Compound	Symmetry	System	Functional	Result
Ga₂Al₂As₂O₉	Pbam	Ge_As center	r2SCAN with HSE06 band edges	(+1/0) defect level above the top of the valence band 1.14 eV; (+1/0) defect level below the bottom of the conduction band 3.86 eV; (0/−1) defect level above the top of the valence band 2.13 eV; (0/−1) defect level below the bottom of the conduction band 2.87 eV
monoclinic HfO2	P21/c	La on Hf's site	HSE06	(+1/−1) defect level above the top of the valence band 0.79 eV; (+1/−1) defect level below the bottom of the conduction band 4.92 eV